1. cubic PuRh3 in Pm-3m, cubic, +3.6% biaxial strain in the (111) plane, other dimensions held: r²SCAN mean NN distance 2.841 Å, minimum first-shell distance around Pu 2.841 Å, longest Pu bond length in the first coordination shell 2.908 Å
2. monoclinic TiCo2Se3 in P2_1/m, monoclinic, two-dimensional crystal, 1 layer: r²SCAN+rVV10 mean NN distance 2.399 Å, separation of the outermost nuclei along the surface normal 3.437 Å, a-axis length 3.528 Å, b lattice parameter 10.59 Å
3. Heusler TiCo2Al in Fm-3m, +2% uniaxial strain along [110], other dimensions held: r²SCAN mean NN distance 2.511 Å, minimum first-shell distance around Co 2.511 Å, longest Co bond length in the first coordination shell 2.545 Å
4. In5Ge in Cmmm, (100) surface, 10.6 Å film: r²SCAN mean NN distance 3.074 Å, geometric slab thickness excluding atomic radii 8.807 Å, minimum interatomic distance 2.913 Å
5. MgCdZn3S5 in R3m, +2% biaxial strain in the (0001) plane, other dimensions held: r²SCAN mean NN distance 2.394 Å, minimum first-shell distance around Zn 2.349 Å, longest Zn bond length in the first coordination shell 2.411 Å
6. tetragonal In5Ni in P4/mmm, tetragonal, on the lattice of Mg5Ni: r²SCAN mean NN distance 2.894 Å, average In-site bond length (first coordination sphere) 3.062 Å
7. orthorhombic ZnGeN2, (010) facet, 16.0 Å film: GGA-PBEsol mean NN distance 1.886 Å, geometric slab thickness excluding atomic radii 14.82 Å, minimum interatomic distance 1.778 Å
8. trigonal HgGeS in P3m1, trigonal, (11-20) facet, 5.3 Å film: r²SCAN mean NN distance 2.512 Å, geometric slab thickness excluding atomic radii 3.614 Å, minimum interatomic distance 2.218 Å
9. tetragonal PtV2Si2 in P4/mbm, tetragonal, on the lattice of PtNi2Si2: r²SCAN mean NN distance 2.376 Å, mean V-site bond distance (CN = 13) 2.654 Å
10. monoclinic LiIn2S3I in Cm, monoclinic, on the lattice of LiIn2Se3I: HSE06 mean NN distance 2.535 Å, average S-site bond length (first coordination sphere) 2.536 Å
11. trigonal Ga2AlBAs4 in P3m1, trigonal, on the lattice of Ga2AlBP4: r²SCAN mean NN distance 2.230 Å, average As-site bond length (first coordination sphere) 2.273 Å
12. orthorhombic PbPtO3 in Cmcm, orthorhombic, on the lattice of BaPtO3: r²SCAN mean NN distance 2.137 Å, mean Pb-site bond distance (CN = 8) 2.680 Å
13. tetragonal Hg2SSe in P-4m2, tetragonal, on the lattice of Cd2SSe: r²SCAN mean NN distance 2.589 Å, mean Hg-site bond distance (CN = 4) 2.601 Å
14. tetragonal Ru2Al3 in I4/mmm, tetragonal, (101) facet, 6.0 Å film: r²SCAN mean NN distance 2.489 Å, geometric slab thickness excluding atomic radii 5.008 Å, minimum interatomic distance 2.421 Å
15. monoclinic Sr2Ta2O7 in C2/m, monoclinic, (110) facet, 11.2 Å film: HSE06 mean NN distance 1.956 Å, geometric slab thickness excluding atomic radii 10.01 Å, minimum interatomic distance 1.817 Å
16. trigonal MgCd3STe3 in P3m1, trigonal, (11-20) facet, 6.7 Å film: HSE06 mean NN distance 2.652 Å, geometric slab thickness excluding atomic radii 5.057 Å, minimum interatomic distance 2.391 Å